r2SCAN run on InZr3N5 (Cm) finished: magnetic moment = 0.00 μB/formula unit
r2SCAN run on NaPt₃B (P6/mmm) finished: magnetic moment = 0.00 μB/formula unit